crystal, space group, system, theory, remark, result, lab value
Li8N2Se, I4_1md, valence-band holes, r2SCAN+SOC, "The holes are so heavy that they may hop rather than move in bands, which the calculation assumes", Seebeck coefficient at 900 K (doping 1e+18 per cm³) 864 μV/K; Seebeck coefficient at 900 K (doping 1e+19 per cm³) 666 μV/K; Seebeck coefficient at 900 K (doping 1e+20 per cm³) 468 μV/K; Seebeck coefficient at 900 K (doping 1e+21 per cm³) 266 μV/K, -
HRhS2, Pmn2_1, "(010) plane strained biaxially by +2%, remaining dimensions unchanged", BEEF-vdW, without LO-TO splitting, highest zone-center phonon 2581 cm⁻¹, -
Mg3Pd2Au, P4/mmm, -, r²SCAN, -, shear modulus 27.4 GPa; Young's modulus 75.3 GPa; Poisson ratio 0.37; density 8.19 g/cm³; hydrostatic bulk modulus 100 GPa; universal anisotropy index 7.2, -
Na2TlCl5, Cmcm, -, r2SCAN+rVV10 shifted to the HSE06 gap, -, refractive index at long wavelengths 1.77; electronic permittivity 3.15; refractive index at 589 nm 1.86; birefringence at long wavelengths 0.131; birefringence at 589 nm 0.193; onset of direct absorption at 1 per μm 2.73 eV, -
amorphous Si72Ca28 oxynitride with 32% N, -, -, r2SCAN+rVV10, a learned potential made the glass, Cahill-Pohl minimum thermal conductivity at 300 K 1.2 W/(m K); Cahill-Pohl minimum thermal conductivity at high temperature 1.4 W/(m K); longitudinal speed of sound 6.67 km/s; transverse speed of sound 3.85 km/s, -
TaW6Mo5, Immm, -, r²SCAN, -, elastic constant (C44) 126 GPa; elastic constant (C55) 168 GPa; elastic constant (C66) 125 GPa, -
"film of cubic ScSe (100) on hexagonal Zr (0001), lattice match 3", -, -, r2SCAN+rVV10, -, work of separation 1.96 J/m²; shortest distance across 2.68 Å; contact potential -1.29 eV, -
BaAgInSe3, P2_1/m, conduction electrons, HSE06+SOC, -, Seebeck coefficient at 900 K (doping 1e+18 per cm³) -458 μV/K; Seebeck coefficient at 900 K (doping 1e+19 per cm³) -271 μV/K; Seebeck coefficient at 900 K (doping 1e+20 per cm³) -144 μV/K; Seebeck coefficient at 900 K (doping 1e+21 per cm³) -89 μV/K, -
"zinc-blende ZnTe (110)/cubic CdSe (110) stack, lattice match 2", -, -, r2SCAN+rVV10, this method missed its lab check, valence offset (film less substrate) 0.77 eV; conduction offset (film less substrate) 1.43 eV, "the interface of ZnTe with CdSe: conduction band offset 1.35 eV (ZnTe's edge is the higher, film); the interface of ZnTe with CdSe (zincblende): valence band offset 0.64 eV (in size, film, type II alignment, x-ray photoelectron spectroscopy)"
Li3ClF2, Immm, -, r²SCAN, -, energy above hull 29 meV/atom; cohesive energy 4.07 eV/atom; density 2.34 g/cm³, -
MgAl2Te4(001) surface, I-4, "top layer a half-occupied layer of Al, then 2 Te", r2SCAN+rVV10, -, mean surface energy 0.67 J/m²; mean tensile surface stress averaged over directions 0.1 N/m, -
GeO, Imm2, -, r2SCAN+rVV10, elastically unstable, density 3.71 g/cm³, -